Simulation summary

The Mössbauer hyperfine parameters of 121Sb in LaRu₂SbN (space group Cmcm) was studied in DFT-r2SCAN, where its δIS (Sb, rel. to InSb) equals 2.72 mm/s, its signed quadrupole coupling constant (QCC) of Sb equals -1.90 mm/s, its Vzz(Sb) equals 4.34 ×10²¹ V/m² and its (Vxx − Vyy)/Vzz at the Sb site equals 0.39. The 121Sb Mössbauer spectrum of Ti2RuPdSb2 (space group I-42d) was studied in DFT-r2SCAN, where its δIS (Sb, rel. to InSb) equals 2.51 mm/s, its signed quadrupole coupling constant (QCC) of Sb equals 2.33 mm/s, its Vzz(Sb) equals -5.30 ×10²¹ V/m² and its (Vxx − Vyy)/Vzz at the Sb site equals 0.85.